With DFT (r2SCAN), we obtain for In (indium) (I4$_1$/acd, No. 142) an average volume of indium atoms by Bader partitioning of 27.3 Å^3. With DFT (r2SCAN), we obtain for Y$_3$ZrNi$_8$ intermetallic (R3m, No. 160) an average volume of yttrium atoms by Bader partitioning of 14.2 Å^3, an average volume of zirconium atoms by Bader partitioning of 14.7 Å^3 and an average volume of nickel atoms by Bader partitioning of 14.9 Å^3. Calculations on YSc2Fe (P21/m) with DFT (r2SCAN) yield an average volume of yttrium atoms by Bader partitioning of 20.5 Å^3, an average volume of scandium atoms by Bader partitioning of 17.7 Å^3 and an average volume of iron atoms by Bader partitioning of 36.7 Å^3. Calculations on gallium zirconium sulfide (GaZr$_4$S$_8$) (F$\bar{4}$3m, No. 216) with DFT (r2SCAN) yield an average volume of gallium atoms by Bader partitioning of 14.3 Å^3, an average volume of zirconium atoms by Bader partitioning of 13.0 Å^3 and an average volume of sulfur atoms by Bader partitioning of 27.6 Å^3. Calculations on Tl2H2S (C2/m) with r2SCAN+rVV10 yield an average volume of thallium atoms by Bader partitioning of 37.0 Å^3, an average volume of hydrogen atoms by Bader partitioning of 10.5 Å^3 and an average volume of sulfur atoms by Bader partitioning of 26.4 Å^3. Calculations on Ba2GeS5 (Cm) with r2SCAN+rVV10 yield an average volume of barium atoms by Bader partitioning of 27.1 Å^3, an average volume of germanium atoms by Bader partitioning of 13.1 Å^3 and an average volume of sulfur atoms by Bader partitioning of 29.6 Å^3. Calculations on Ca$_4$Cu$_2$Zn$_3$ intermetallic (C2/m, No. 12) with DFT (r2SCAN) yield an average volume of calcium atoms by Bader partitioning of 17.8 Å^3, an average volume of copper atoms by Bader partitioning of 24.9 Å^3 and an average volume of zinc atoms by Bader partitioning of 29.8 Å^3. With DFT (r2SCAN), we obtain for Sr$_5$Pt$_4$ intermetallic (Pnma, No. 62) an average volume of strontium atoms by Bader partitioning of 20.1 Å^3 and an average volume of platinum atoms by Bader partitioning of 37.6 Å^3.